Simulation summary

amorphous C-Si-N-H (17 at.% Si, 11 at.% N and 7 at.% H, balance C, density 2.891 g/cm³); r2SCAN+rVV10 (remark: a learned potential made the glass; the alloy has partly unmixed); amorphous limit of thermal conductivity (Cahill–Pohl) at room temperature 1.8 W m⁻¹ K⁻¹; high-temperature limit of the Cahill-Pohl minimum thermal conductivity 3.6 W m⁻¹ K⁻¹; longitudinal wave velocity 12.0 km/s; transverse sound velocity v_t 7.03 km/s
amorphous In–Ge–Te (20 at.% In, 20 at.% Ge and 60 at.% Te); r2SCAN+rVV10 (remark: a learned potential made the glass; its conductivities tend to be high); amorphous limit of thermal conductivity (Cahill–Pohl) at room temperature 0.27 W m⁻¹ K⁻¹; high-temperature limit of the Cahill-Pohl minimum thermal conductivity 0.27 W m⁻¹ K⁻¹; longitudinal wave velocity 2.45 km/s; transverse sound velocity v_t 1.34 km/s
amorphous silicon yttrium aluminum oxynitride (Y/(Si+Y+Al) = 0.24, Al/(Si+Y+Al) = 0.06, N/(N+O) = 0.5); r2SCAN+rVV10 (remark: a learned potential made the glass); amorphous limit of thermal conductivity (Cahill–Pohl) at room temperature 1.3 W m⁻¹ K⁻¹; high-temperature limit of the Cahill-Pohl minimum thermal conductivity 1.6 W m⁻¹ K⁻¹; longitudinal wave velocity 7.21 km/s; transverse sound velocity v_t 3.98 km/s
amorphous Sb15Ge13Te48Se24; r2SCAN+rVV10 (remark: a learned potential made the glass; its conductivities tend to be high); amorphous limit of thermal conductivity (Cahill–Pohl) at room temperature 0.24 W m⁻¹ K⁻¹; high-temperature limit of the Cahill-Pohl minimum thermal conductivity 0.24 W m⁻¹ K⁻¹; longitudinal wave velocity 2.18 km/s; transverse sound velocity v_t 1.17 km/s
amorphous Ga0.16Se0.84; r2SCAN+rVV10 (remark: a learned potential made the glass; its conductivities tend to be high); amorphous limit of thermal conductivity (Cahill–Pohl) at room temperature 0.27 W m⁻¹ K⁻¹; high-temperature limit of the Cahill-Pohl minimum thermal conductivity 0.27 W m⁻¹ K⁻¹; longitudinal wave velocity 2.22 km/s; transverse sound velocity v_t 1.21 km/s
amorphous C-H-Si (32 at.% H and 22 at.% Si, balance C, density 2.333 g/cm³); r2SCAN+rVV10 (remark: a learned potential made the glass); amorphous limit of thermal conductivity (Cahill–Pohl) at room temperature 1.8 W m⁻¹ K⁻¹; high-temperature limit of the Cahill-Pohl minimum thermal conductivity 2.8 W m⁻¹ K⁻¹; longitudinal wave velocity 9.50 km/s; transverse sound velocity v_t 5.65 km/s
amorphous La0.53Hf0.23Zr0.17Si0.07O1.735; r2SCAN+rVV10 (remark: a learned potential made the glass); amorphous limit of thermal conductivity (Cahill–Pohl) at room temperature 0.78 W m⁻¹ K⁻¹; high-temperature limit of the Cahill-Pohl minimum thermal conductivity 0.85 W m⁻¹ K⁻¹; longitudinal wave velocity 4.61 km/s; transverse sound velocity v_t 2.30 km/s
amorphous Si46N33H21 at 2.543 g/cm³; r2SCAN+rVV10 (remark: a learned potential made the glass); amorphous limit of thermal conductivity (Cahill–Pohl) at room temperature 1.4 W m⁻¹ K⁻¹; high-temperature limit of the Cahill-Pohl minimum thermal conductivity 2.0 W m⁻¹ K⁻¹; longitudinal wave velocity 8.46 km/s; transverse sound velocity v_t 4.86 km/s
amorphous C-H (47 at.% H, balance C, density 1.506 g/cm³); r2SCAN+rVV10 (remark: a learned potential made the glass); amorphous limit of thermal conductivity (Cahill–Pohl) at room temperature 1.6 W m⁻¹ K⁻¹; high-temperature limit of the Cahill-Pohl minimum thermal conductivity 2.0 W m⁻¹ K⁻¹; longitudinal wave velocity 6.75 km/s; transverse sound velocity v_t 3.63 km/s
amorphous Ge0.07Se0.68S0.25; r2SCAN+rVV10 (remark: a learned potential made the glass; its conductivities tend to be high); amorphous limit of thermal conductivity (Cahill–Pohl) at room temperature 0.24 W m⁻¹ K⁻¹; high-temperature limit of the Cahill-Pohl minimum thermal conductivity 0.24 W m⁻¹ K⁻¹; longitudinal wave velocity 2.05 km/s; transverse sound velocity v_t 1.08 km/s
amorphous Al0.21Si0.1Te0.69O1.895; r2SCAN+rVV10 (remark: a learned potential made the glass); amorphous limit of thermal conductivity (Cahill–Pohl) at room temperature 0.69 W m⁻¹ K⁻¹; high-temperature limit of the Cahill-Pohl minimum thermal conductivity 0.74 W m⁻¹ K⁻¹; longitudinal wave velocity 3.72 km/s; transverse sound velocity v_t 2.17 km/s
amorphous Ta0.62Hf0.17Ge0.11Si0.1O2.31; r2SCAN+rVV10 (remark: a learned potential made the glass); amorphous limit of thermal conductivity (Cahill–Pohl) at room temperature 0.76 W m⁻¹ K⁻¹; high-temperature limit of the Cahill-Pohl minimum thermal conductivity 0.81 W m⁻¹ K⁻¹; longitudinal wave velocity 4.01 km/s; transverse sound velocity v_t 2.26 km/s
amorphous Ge0.24Te0.26Se0.5; r2SCAN+rVV10 (remark: a learned potential made the glass; its conductivities tend to be high); amorphous limit of thermal conductivity (Cahill–Pohl) at room temperature 0.24 W m⁻¹ K⁻¹; high-temperature limit of the Cahill-Pohl minimum thermal conductivity 0.24 W m⁻¹ K⁻¹; longitudinal wave velocity 2.14 km/s; transverse sound velocity v_t 1.17 km/s
amorphous Zn73Al27 oxide; r2SCAN+rVV10 (remark: a learned potential made the glass); amorphous limit of thermal conductivity (Cahill–Pohl) at room temperature 1.0 W m⁻¹ K⁻¹; high-temperature limit of the Cahill-Pohl minimum thermal conductivity 1.1 W m⁻¹ K⁻¹; longitudinal wave velocity 5.48 km/s; transverse sound velocity v_t 2.70 km/s
amorphous Si0.16Sb0.12Te0.49S0.23; r2SCAN+rVV10 (remark: a learned potential made the glass; its conductivities tend to be high); amorphous limit of thermal conductivity (Cahill–Pohl) at room temperature 0.24 W m⁻¹ K⁻¹; high-temperature limit of the Cahill-Pohl minimum thermal conductivity 0.24 W m⁻¹ K⁻¹; longitudinal wave velocity 2.19 km/s; transverse sound velocity v_t 1.18 km/s
amorphous Ge50Sb20S30; r2SCAN+rVV10 (remark: a learned potential made the glass; its conductivities tend to be high); amorphous limit of thermal conductivity (Cahill–Pohl) at room temperature 0.46 W m⁻¹ K⁻¹; high-temperature limit of the Cahill-Pohl minimum thermal conductivity 0.48 W m⁻¹ K⁻¹; longitudinal wave velocity 3.47 km/s; transverse sound velocity v_t 1.95 km/s
amorphous Ge0.21P0.06Se0.65S0.08; r2SCAN+rVV10 (remark: a learned potential made the glass; its conductivities tend to be high); amorphous limit of thermal conductivity (Cahill–Pohl) at room temperature 0.26 W m⁻¹ K⁻¹; high-temperature limit of the Cahill-Pohl minimum thermal conductivity 0.26 W m⁻¹ K⁻¹; longitudinal wave velocity 2.17 km/s; transverse sound velocity v_t 1.18 km/s
amorphous In84Si10Sn6 oxide; r2SCAN+rVV10 (remark: a learned potential made the glass); amorphous limit of thermal conductivity (Cahill–Pohl) at room temperature 0.91 W m⁻¹ K⁻¹; high-temperature limit of the Cahill-Pohl minimum thermal conductivity 1.0 W m⁻¹ K⁻¹; longitudinal wave velocity 5.03 km/s; transverse sound velocity v_t 2.53 km/s
amorphous Al0.93Si0.07O1.53; r2SCAN+rVV10 (remark: a learned potential made the glass); amorphous limit of thermal conductivity (Cahill–Pohl) at room temperature 1.4 W m⁻¹ K⁻¹; high-temperature limit of the Cahill-Pohl minimum thermal conductivity 1.9 W m⁻¹ K⁻¹; longitudinal wave velocity 8.01 km/s; transverse sound velocity v_t 4.44 km/s
amorphous Ge0.1As0.05Te0.85; r2SCAN+rVV10 (remark: a learned potential made the glass; its conductivities tend to be high); amorphous limit of thermal conductivity (Cahill–Pohl) at room temperature 0.22 W m⁻¹ K⁻¹; high-temperature limit of the Cahill-Pohl minimum thermal conductivity 0.22 W m⁻¹ K⁻¹; longitudinal wave velocity 2.10 km/s; transverse sound velocity v_t 1.12 km/s
amorphous P0.15Te0.5S0.35; r2SCAN+rVV10 (remark: a learned potential made the glass; its conductivities tend to be high); amorphous limit of thermal conductivity (Cahill–Pohl) at room temperature 0.27 W m⁻¹ K⁻¹; high-temperature limit of the Cahill-Pohl minimum thermal conductivity 0.27 W m⁻¹ K⁻¹; longitudinal wave velocity 2.35 km/s; transverse sound velocity v_t 1.24 km/s
amorphous As–Se (40 at.% As and 60 at.% Se); r2SCAN+rVV10 (remark: a learned potential made the glass; its conductivities tend to be high); amorphous limit of thermal conductivity (Cahill–Pohl) at room temperature 0.26 W m⁻¹ K⁻¹; high-temperature limit of the Cahill-Pohl minimum thermal conductivity 0.26 W m⁻¹ K⁻¹; longitudinal wave velocity 2.18 km/s; transverse sound velocity v_t 1.14 km/s
amorphous Zr0.47Hf0.29Y0.19Ti0.05O1.905; r2SCAN+rVV10 (remark: a learned potential made the glass); amorphous limit of thermal conductivity (Cahill–Pohl) at room temperature 1.0 W m⁻¹ K⁻¹; high-temperature limit of the Cahill-Pohl minimum thermal conductivity 1.2 W m⁻¹ K⁻¹; longitudinal wave velocity 5.59 km/s; transverse sound velocity v_t 2.84 km/s
amorphous Sb0.43Te0.57; r2SCAN+rVV10 (remark: a learned potential made the glass; its conductivities tend to be high); amorphous limit of thermal conductivity (Cahill–Pohl) at room temperature 0.23 W m⁻¹ K⁻¹; high-temperature limit of the Cahill-Pohl minimum thermal conductivity 0.24 W m⁻¹ K⁻¹; longitudinal wave velocity 2.22 km/s; transverse sound velocity v_t 1.17 km/s